AlB3N2As2 (P3m1, no. 156) / rev-vdW-DF2 / unit-cell volume (8 atoms) 93.28 Å³
Zn2HgCdS3Se (Cm, no. 8) / PET-OMat-S (machine-learned potential) / unit-cell volume 385.9 Å³ / number of atoms in the cell 16
HfZr2C3 (Immm, no. 71) / MS-B86bl / unit-cell volume (12 atoms) 154.2 Å³
Au3Sr4Ge (Pmm2, no. 25) / r2SCAN / unit-cell volume 235.8 Å³ / number of formula units Z 1 / volume per atom 29.48 Å³